DFT results

Calculations on InSbTe3 (space group C2/m) with PBE+D3(BJ) yield a conventional cell volume of 614.7 Å³ and a number of atoms in the cell of 20.
Calculations on Ta2As2SO (space group P-1) with MACE-MPA-0 (machine-learned potential) (remark: doubtful: it relaxed to a cell whose proportions differ from the given one's by over 8%) yield a conventional cell volume of 209.2 Å³, a number of formula units Z of 2 and a volume per atom of 17.43 Å³.